First-principles data

- Na1 S2 Sc1 [#156]: r²SCAN cell volume (8 atoms) 162.1 Å³, volume per atom 20.27 Å³
- ordered Si0.5Ge0.5Bi3O7 [#5]: r²SCAN cell volume 591.6 Å³, number of atoms in the cell 44, volume per atom 13.45 Å³
- AgTlSnCl5F [P1]: DFT-LDA cell volume (9 atoms) 218.4 Å³
- zirconium diselenide [#137]: DFT-LDA cell volume (Z = 2) 136.8 Å³
- Co1 O4 Sr2 [#40]: r²SCAN cell volume (Z = 4) 434.8 Å³, volume per atom 15.53 Å³
- Ac1 Cu4 La1 [#12]: r²SCAN cell volume (24 atoms) 517.4 Å³
- Mn2 N1 Zn1 [#63]: r²SCAN cell volume 187.8 Å³, number of atoms in the cell 16, volume per atom 11.74 Å³
- BaThPt2 [Pmmn]: r²SCAN cell volume (8 atoms) 219.5 Å³